DFT results

Within r2SCAN meta-GGA, TiRuO4 in Cmmm is found to have a logarithmic volume derivative of the magnetic moment of 0.28 and a bulk modulus of 249 GPa.
When Mn (I-43m) is measured, the bulk modulus is 118 GPa (293 K). Mn in Cmcm, orthorhombic was studied in r2SCAN meta-GGA, where its logarithmic volume derivative of the magnetic moment equals 0.61 and its bulk modulus equals 71.8 GPa.
Within r2SCAN meta-GGA, SrY2Mg in P4mm is found to have a logarithmic volume derivative of the magnetic moment of 0.45 and a bulk modulus of 28.9 GPa.
Within r2SCAN meta-GGA, Sc3MnPd2 in Pmmm, orthorhombic is found to have a logarithmic volume derivative of the magnetic moment of 0.63 and a bulk modulus of 93.9 GPa.
Pd9Ag2Au in P4/mmm, tetragonal was studied in r2SCAN meta-GGA, where its logarithmic volume derivative of the magnetic moment equals 14.8 and its bulk modulus equals 163 GPa.
FeIr4Zn2Ge in P4/mmm, tetragonal was studied in r2SCAN meta-GGA, where its logarithmic volume derivative of the magnetic moment equals 0.35 and its bulk modulus equals 248 GPa.
Within r2SCAN meta-GGA, Ti2RhPtGa2 in P-6m2, hexagonal is found to have a logarithmic volume derivative of the magnetic moment of 3.58 and a bulk modulus of 161 GPa.
Ti2PdPt in Cmmm, orthorhombic was studied in r2SCAN meta-GGA, where its logarithmic volume derivative of the magnetic moment equals 0.89 and its bulk modulus equals 187 GPa.